With HSE06 hybrid DFT, we obtain for C14H16N2S2 [P2_1/c] a calculated energy band gap of 4.37 eV.